Simulation summary

crystal & space group & method & result \\
\hline
monoclinic PdSnSb & P2$_{1}$/c, No. 14 & r²SCAN & unscreened plasma energy of free electrons 2.68 eV; least unscreened plasma energy over polarisations 2.40 eV; lowest plasmon 14.55 eV; sunlight absorbed by an opaque piece 40 %; daylight through a 10 nm film 15 %; width of hyperbolic range 0.00 eV \\
tetragonal ScRuPdAl & P4mm, No. 99 & r²SCAN & unscreened plasma energy of free electrons 3.51 eV; least unscreened plasma energy over polarisations 2.69 eV; lowest plasmon 15.28 eV; plasmonic quality −ε1/ε2 at 633 nm 0.16; sunlight absorbed by an opaque piece 45 %; daylight through a 10 nm film 33 % \\
orthorhombic ScZr$_{3}$Al$_{2}$ & Pnma, No. 62 & r²SCAN & unscreened plasma energy of free electrons 2.10 eV; least unscreened plasma energy over polarisations 1.45 eV; lowest plasmon 15.49 eV; plasmonic quality −ε1/ε2 at 633 nm 0.07; sunlight absorbed by an opaque piece 41 %; daylight through a 10 nm film 21 % \\
tetragonal Ca$_{2}$Au$_{2}$Sn & P4/mbm, No. 127 & r²SCAN & unscreened plasma energy of free electrons 4.83 eV; least unscreened plasma energy over polarisations 4.22 eV; lowest plasmon 10.90 eV; plasmonic quality −ε1/ε2 at 633 nm 0.39; sunlight absorbed by an opaque piece 34 %; daylight through a 10 nm film 30 % \\
CeCr2Si2C & P4/mmm & r²SCAN & unscreened plasma energy of free electrons 2.70 eV; least unscreened plasma energy over polarisations 2.45 eV; lowest plasmon 17.03 eV; sunlight absorbed by an opaque piece 48 %; daylight through a 10 nm film 29 %; width of hyperbolic range 0.00 eV \\
monoclinic HfCu$_{3}$Zn & P2$_{1}$/m, No. 11 & r²SCAN & unscreened plasma energy of free electrons 4.20 eV; least unscreened plasma energy over polarisations 2.98 eV; lowest plasmon 13.59 eV; plasmonic quality −ε1/ε2 at 633 nm 0.48; sunlight absorbed by an opaque piece 37 %; daylight through a 10 nm film 28 % \\
orthorhombic YGe$_{2}$ & Cmmm, No. 65 & r²SCAN & unscreened plasma energy of free electrons 4.98 eV; least unscreened plasma energy over polarisations 2.73 eV; lowest plasmon 15.69 eV; plasmonic quality −ε1/ε2 at 633 nm 0.27; sunlight absorbed by an opaque piece 42 %; daylight through a 10 nm film 32 % \\
Sr3Mg4Pt4 & Immm & r²SCAN & unscreened plasma energy of free electrons 3.60 eV; least unscreened plasma energy over polarisations 2.64 eV; lowest plasmon 6.51 eV; plasmonic quality −ε1/ε2 at 633 nm 0.39; sunlight absorbed by an opaque piece 42 %; daylight through a 10 nm film 36 % \\
Mg2Ag3Au3 & Immm & r²SCAN & unscreened plasma energy of free electrons 7.08 eV; least unscreened plasma energy over polarisations 6.84 eV; plasmonic quality −ε1/ε2 at 633 nm 2.7; sunlight absorbed by an opaque piece 18 %; daylight through a 10 nm film 42 %; width of hyperbolic range 0.00 eV \\
orthorhombic Hf$_{2}$TiIr$_{3}$ & Immm, No. 71 & r²SCAN & unscreened plasma energy of free electrons 3.78 eV; least unscreened plasma energy over polarisations 2.58 eV; lowest plasmon 15.57 eV; sunlight absorbed by an opaque piece 46 %; daylight through a 10 nm film 20 %; width of hyperbolic range 0.00 eV \\
tetragonal La$_{4}$Cu$_{3}$O$_{4}$Se$_{4}$ & I-42m, No. 121 & r²SCAN & unscreened plasma energy of free electrons 1.56 eV; least unscreened plasma energy over polarisations 0.84 eV; lowest plasmon 0.83 eV; width of clear window above plasmon 0.94 eV; sunlight absorbed by an opaque piece 78 %; daylight through a 10 nm film 85 % \\
tetragonal La$_{2}$Ir$_{3}$AuSb$_{4}$ & P-4m2, No. 115 & r²SCAN & unscreened plasma energy of free electrons 3.85 eV; least unscreened plasma energy over polarisations 2.59 eV; lowest plasmon 15.39 eV; sunlight absorbed by an opaque piece 49 %; daylight through a 10 nm film 33 %; width of hyperbolic range 0.00 eV \\
Ru2GaSn & P4/mmm & r²SCAN & unscreened plasma energy of free electrons 6.25 eV; lowest plasmon 19.85 eV; sunlight absorbed by an opaque piece 45 %; daylight through a 10 nm film 26 %; width of hyperbolic range 0.00 eV; mean interband ε2 from 800 to 2500 nm 5.8 \\
orthorhombic ScZr$_{2}$P & Cmcm, No. 63 & r²SCAN & unscreened plasma energy of free electrons 2.50 eV; least unscreened plasma energy over polarisations 1.51 eV; lowest plasmon 17.09 eV; plasmonic quality −ε1/ε2 at 633 nm 0.02; sunlight absorbed by an opaque piece 47 %; daylight through a 10 nm film 25 % \\